Computed values

Ru13Ir14 in Fm-3m
functional: r2SCAN
conventional cell volume: 1500 Å³
number of formula units Z: 4

SrNi5P2 in Immm
functional: r2SCAN
unit cell volume: 217.3 Å³
number of formula units Z: 2
volume per atom: 13.58 Å³

orthorhombic Nb₇TiN₁₂ in No. 25
functional: r2SCAN
conventional cell volume: 203.8 Å³
number of atoms in the cell: 20
volume per atom: 10.19 Å³

Hf2MoAu in P4/mmm
functional: HSE06
unit cell volume: 75.40 Å³
number of atoms in the cell: 4

trigonal WTaN₂ in No. 156
functional: PBEsol
unit-cell volume: 49.02 Å³
number of atoms in the cell: 4
volume per atom: 12.26 Å³

cubic Pt₃CaO₄ in No. 223
functional: r2SCAN
unit cell volume: 195.5 Å³
number of atoms in the cell: 16
volume per atom: 12.22 Å³

zinc-blende germanium carbide in No. 216
functional: r2SCAN
cell volume V: 96.62 Å³
number of atoms in the cell: 8

monoclinic Pb₃MgS₃Se in No. 8
functional: r²SCAN+rVV10
cell volume V: 397.0 Å³
number of formula units Z: 2

NaCl-type sodium hydride
functional: LDA
cell volume: 101.9 Å³
number of atoms in the cell: 8
volume per atom: 12.74 Å³

orthorhombic InSbSe in No. 62
functional: vdW-DF3-opt2
unit cell volume: 359.5 Å³
number of atoms in the cell: 12

hexagonal magnesium diboride
functional: MS2
unit cell volume: 28.38 Å³
number of atoms in the cell: 3

LiMoSO in R3m
functional: PBEsol
unit cell volume (hexagonal axes, Z = 3): 141.2 Å³
volume per atom: 11.76 Å³

TiPd2Au6 in C2/m
functional: r2SCAN
volume of the unit cell: 299.7 Å³
number of atoms in the cell: 18

orthorhombic AlPd₂Y₆ in No. 71
functional: PBE
conventional cell volume: 953.3 Å³
number of formula units Z: 4
volume per atom: 26.48 Å³

tetragonal PdV in No. 129
functional: r2SCAN
cell volume V (4 atoms): 56.74 Å³

tetragonal Al₈NP₇ in No. 115
functional: PBEsol
volume of the unit cell: 301.3 Å³
number of atoms in the cell: 16

cubic AlNiFePt in No. 216
functional: PET-OMat-S (machine-learned potential)
cell volume: 211.9 Å³
number of atoms in the cell: 16

rhombohedral cadmium cyanamide in No. 166
functional: PBEsol
remark: doubtful: it relaxed to a cell whose proportions differ from the given one's by over 8%
unit cell volume (hexagonal axes): 157.3 Å³
number of atoms in the cell: 12

Mg2Ni6BH in P4/mmm
functional: r2SCAN
unit cell volume (Z = 1): 104.1 Å³
volume per atom: 10.41 Å³

CrB-type nickel monoboride
functional: r²SCAN+rVV10
unit-cell volume: 62.80 Å³
number of atoms in the cell: 8

Ba2NH in R-3m
functional: r2SCAN
cell volume V (hexagonal axes, 24 atoms): 564.5 Å³

rutile germanium dioxide
functional: PBE
conventional cell volume: 58.31 Å³
number of formula units Z: 2

MgBe5P4 in P21/c
functional: r2SCAN
unit-cell volume (Z = 4): 551.2 Å³

LiBe2AlGe4S8Cl8 in C2
functional: r2SCAN
unit cell volume: 2417 Å³
number of atoms in the cell: 96